DFT (r2SCAN) predicts that Ca3Ge2Zn2 (C2/m, no. 12) has a unit-cell volume of 325.6 Å³, a number of atoms in the cell of 14 and a volume per atom of 23.26 Å³.
DFT (r2SCAN) gives LiNi3O6 (R3) a unit-cell volume (hexagonal axes) of 256.8 Å³ and a number of formula units Z of 3.